DFT results

| compound | space group | theory | result |
|---|---|---|---|
| AsSeCl | #160 | PBEsol+D3(BJ) | unit cell volume (hexagonal axes, 9 atoms) 202.1 Å³; volume per atom 22.45 Å³ |
| Ni5PtFeMn | #38 | DFT (PBEsol) | unit cell volume 182.5 Å³; number of formula units Z 2 |